Calculated properties

Zn5S4Se (R3m, rhombohedral)
functional: DFT (PBE)
volume of the unit cell (hexagonal axes): 625.4 Å³
number of formula units Z: 3

Ba3Ga2O6 (I4/mmm)
functional: DFT (r2SCAN)
unit cell volume (22 atoms): 339.9 Å³